Computed values

When LaMg2Co9 (space group R-3m) is calculated with r²SCAN, the ΔE_hull is 81 meV atom⁻¹, the E_coh is 4.12 eV atom⁻¹, the electronic density of states at the Fermi level N(EF) is 0.83 per eV per atom, the bare Sommerfeld coefficient is 23.5 mJ/(mol K²) and the ρ is 7.17 g/cm3.
We ran r²SCAN on Y4AlSe2S (space group P2/m, no. 10) and found that its ΔE_hull is 65 meV atom⁻¹, its E_coh is 5.17 eV atom⁻¹, its electronic density of states at the Fermi level N(EF) is 0.36 per eV per atom, its bare Sommerfeld coefficient is 6.72 mJ/(mol K²) and its ρ is 4.91 g/cm3.
We ran r²SCAN on RhIr3 (space group Cmmm, no. 65) and found that its ΔE_hull is 5 meV atom⁻¹, its E_coh is 6.72 eV atom⁻¹, its electronic density of states at the Fermi level N(EF) is 0.96 per eV per atom, its bare Sommerfeld coefficient is 9.04 mJ/(mol K²), its ρ is 20.04 g/cm3 and its ΔEf with SOC is -0.025 eV atom⁻¹.
When Mg3Ni4Sn2 (space group P-3m1, no. 164) is calculated with r²SCAN, the ΔE_hull is 65 meV atom⁻¹, the E_coh is 3.55 eV atom⁻¹, the electronic density of states at the Fermi level N(EF) is 0.42 per eV per atom, the bare Sommerfeld coefficient is 8.91 mJ/(mol K²), the ρ is 6.77 g/cm3 and the ΔEf with SOC is -0.185 eV atom⁻¹.
When Y5In3Al (space group P63/mcm, no. 193) is calculated with r²SCAN, the ΔE_hull is 46 meV atom⁻¹, the E_coh is 4.03 eV atom⁻¹, the electronic density of states at the Fermi level N(EF) is 0.60 per eV per atom, the bare Sommerfeld coefficient is 12.69 mJ/(mol K²) and the ρ is 5.54 g/cm3.
When CeGa6 (space group P4/nbm, no. 125) is calculated with r²SCAN, the ΔE_hull is 0.0 meV atom⁻¹, the E_coh is 3.38 eV atom⁻¹, the electronic density of states at the Fermi level N(EF) is 0.17 per eV per atom, the bare Sommerfeld coefficient is 2.80 mJ/(mol K²) and the ρ is 6.65 g/cm3. As measured, CeGa6 (P4/nbm) has a density of 6.59 g/cm³ (PuGa6 type, X-ray density, X-ray diffraction).
When Ti5NbBi2 (space group P-4m2, no. 115) is calculated with r²SCAN, the ΔE_hull is 26 meV atom⁻¹, the E_coh is 4.46 eV atom⁻¹, the electronic density of states at the Fermi level N(EF) is 0.55 per eV per atom, the bare Sommerfeld coefficient is 10.48 mJ/(mol K²), the ρ is 8.27 g/cm3 and the ΔEf with SOC is -0.127 eV atom⁻¹.
We ran r²SCAN on Ba2CuAu3Ge4 (space group P-4m2, no. 115) and found that its ΔE_hull is 35 meV atom⁻¹, its E_coh is 3.85 eV atom⁻¹, its electronic density of states at the Fermi level N(EF) is 0.40 per eV per atom, its bare Sommerfeld coefficient is 9.4 mJ/(mol K²), its ρ is 9.15 g/cm3 and its ΔEf with SOC is -0.485 eV atom⁻¹.
We ran r²SCAN on Zr6MoAg (space group I4/mmm, no. 139) and found that its ΔE_hull is 73 meV atom⁻¹, its E_coh is 5.32 eV atom⁻¹, its electronic density of states at the Fermi level N(EF) is 1.00 per eV per atom, its bare Sommerfeld coefficient is 18.88 mJ/(mol K²) and its ρ is 7.37 g/cm3.
We ran r²SCAN on Ti4Ni2Pd3 (space group C2/m, no. 12) and found that its ΔE_hull is 81 meV atom⁻¹, its E_coh is 4.92 eV atom⁻¹, its electronic density of states at the Fermi level N(EF) is 0.89 per eV per atom, its bare Sommerfeld coefficient is 18.90 mJ/(mol K²) and its ρ is 8.03 g/cm3.
When Sc6GaS5 (space group C2/m, no. 12) is calculated with r²SCAN, the ΔE_hull is 18 meV atom⁻¹, the E_coh is 5.35 eV atom⁻¹, the electronic density of states at the Fermi level N(EF) is 0.40 per eV per atom, the bare Sommerfeld coefficient is 11.3 mJ/(mol K²) and the ρ is 3.78 g/cm3.
We ran r2SCAN+rVV10 on Pt2PTe2 (space group P63/mmc, no. 194) and found that its ΔE_hull is 246 meV atom⁻¹, its E_coh is 4.44 eV atom⁻¹, its electronic density of states at the Fermi level N(EF) is 0.51 per eV per atom, its bare Sommerfeld coefficient is 6.00 mJ/(mol K²), its ρ is 10.52 g/cm3 and its ΔEf with SOC is -0.257 eV atom⁻¹.
We ran r²SCAN on La2IrPtIn4 (space group Amm2, no. 38) and found that its ΔE_hull is 10 meV atom⁻¹, its E_coh is 4.58 eV atom⁻¹, its electronic density of states at the Fermi level N(EF) is 0.60 per eV per atom, its bare Sommerfeld coefficient is 11.36 mJ/(mol K²), its ρ is 9.89 g/cm3 and its ΔEf with SOC is -0.788 eV atom⁻¹.
We ran r²SCAN on Ti3SnN (space group Cmcm, no. 63) and found that its ΔE_hull is 0.0 meV atom⁻¹, its E_coh is 5.50 eV atom⁻¹, its electronic density of states at the Fermi level N(EF) is 0.62 per eV per atom, its bare Sommerfeld coefficient is 7.30 mJ/(mol K²), its ρ is 6.14 g/cm3 and its ΔEf with SOC is -1.077 eV atom⁻¹.
We ran r²SCAN on Ba4AgGe3 (space group Pmm2) and found that its ΔE_hull is 66 meV atom⁻¹, its E_coh is 3.39 eV atom⁻¹, its electronic density of states at the Fermi level N(EF) is 0.36 per eV per atom, its bare Sommerfeld coefficient is 6.80 mJ/(mol K²) and its ρ is 5.28 g/cm3.
When GdBi (space group Fm-3m, no. 225) is calculated with r2SCAN+rVV10, the ΔE_hull is 0.0 meV atom⁻¹, the E_coh is 4.52 eV atom⁻¹, the electronic density of states at the Fermi level N(EF) is 0.12 per eV per atom, the bare Sommerfeld coefficient is 0.56 mJ/(mol K²), the ρ is 9.52 g/cm3 and the ΔEf with SOC is -1.093 eV atom⁻¹.